At the r2SCAN meta-GGA level, the 155Gd Mössbauer spectrum of Sr$_2$GdTaO$_6$ (strontium gadolinium tantalate) (C2/m) shows a Gd IS (vs. SmPd$_3$ source) of 0.44 mm/s, a signed quadrupole coupling constant (QCC) of Gd of -3.24 mm/s, a main component V$_{zz}$ of the EFG tensor at Gd of -7.36 ×10²¹ V/m² and a η of the EFG at Gd of 0.25.
According to r2SCAN meta-GGA, the 155Gd Mössbauer spectrum of K$_3$GdNb$_2$O$_8$ (P$\bar{3}$m1) has a Gd IS (vs. SmPd$_3$ source) of 0.50 mm/s, a signed quadrupole coupling constant (QCC) of Gd of -4.11 mm/s, a main component V$_{zz}$ of the EFG tensor at Gd of -9.35 ×10²¹ V/m² and a η of the EFG at Gd of 0.00.
According to r²SCAN+rVV10, the 155Gd Mössbauer spectrum of Gd$_4$Po$_3$S$_4$ (C2/m) has a Gd IS (vs. SmPd$_3$ source) of 0.54 mm/s, a signed quadrupole coupling constant (QCC) of Gd of 3.01 mm/s, a main component V$_{zz}$ of the EFG tensor at Gd of 6.84 ×10²¹ V/m² and a η of the EFG at Gd of 0.58.